crystal  space group  theory  remark  result
HfTi2Zr6Ag3  Cmmm  PET-MAD-S 1.6 (machine-learned potential)  doubtful: it relaxed to a cell whose proportions differ from the given one's by over 8%  volume of the conventional unit cell 499.3 Å³; number of atoms in the cell 24
K2Al2S3Te  C2  PBEsol  -  cell volume V (16 atoms) 440.3 Å³; volume per atom 27.52 Å³
In4Ga2P3Sb2As  Cm  PBEsol  -  volume of the unit cell (Z = 2) 640.0 Å³
delafossite silver aluminium oxide  R-3m  r²SCAN  -  volume of the unit cell (hexagonal axes) 132.1 Å³; number of atoms in the cell 12
Pb2SnSeTe2  C2  HSE06  -  conventional cell volume (Z = 2) 386.7 Å³
ZrGeTe  P4/nmm  MACE-MPA-0 (machine-learned potential)  doubtful: it relaxed to a cell whose proportions differ from the given one's by over 8%  volume of the conventional unit cell (6 atoms) 129.7 Å³
AuGeP  P3m1  PET-OMat-S (machine-learned potential)  -  unit cell volume 53.83 Å³; number of formula units Z 1
ScInSnSiO7  P1  LDA  -  volume of the unit cell 138.8 Å³; number of formula units Z 1; volume per atom 12.62 Å³
RuPdNi2Si4  Pm  LDA  -  cell volume 100.7 Å³; number of atoms in the cell 8
SnGe12Si3  P3m1  r²SCAN  -  volume of the unit cell 367.0 Å³; number of formula units Z 1
Sn4Ge  I4/m  r²SCAN  -  unit-cell volume 252.1 Å³; number of formula units Z 2
RuIr  P4/mmm  LDA  -  unit cell volume 27.05 Å³; number of formula units Z 1; volume per atom 13.52 Å³
Cu2Al3  P-3m1  EAM (force field)  -  cell volume V (5 atoms) 68.66 Å³
Be2InSi2N5  P21  r²SCAN  -  cell volume V (Z = 8) 792.0 Å³; volume per atom 9.900 Å³
SrCaGaTaO6  I-4  PBEsol  -  unit-cell volume (Z = 2) 237.3 Å³
TaMo2C3  P63/mmc  PBEsol  -  unit-cell volume (Z = 2) 124.8 Å³
Zr2Ti2Au  Cmmm  PBEsol  -  volume of the unit cell (20 atoms) 376.6 Å³
H5NCl2  Imm2  r2SCAN+D3(BJ)  -  unit cell volume (16 atoms) 215.2 Å³; volume per atom 13.45 Å³
InB3N4  P-43m  r²SCAN  -  volume of the conventional unit cell 64.57 Å³; number of formula units Z 1
ditantalum pentoxide  Pmm2  PBEsol  -  unit cell volume (14 atoms) 172.9 Å³
Hf2NbSe6  R-3  vdW-DF-cx  -  cell volume (hexagonal axes) 620.3 Å³; number of atoms in the cell 27
CuAl5  P-1  SevenNet-l3i5 (machine-learned potential)  -  unit cell volume (Z = 1) 93.18 Å³
TaSiC2  R3m  PBEsol  -  unit cell volume (hexagonal axes, Z = 3) 146.0 Å³
BaCoO2  P3121  r2SCAN+U  -  unit cell volume (Z = 3) 202.0 Å³